First-principles data

Compound, Space group, Theory, Calculated bandgap energy [eV]
Hg₂PCl₂, "C2/m, monoclinic", HSE06 hybrid DFT, 2.56
KNbCl₆, "F4̄3m, cubic", HSE06 hybrid DFT, 3.15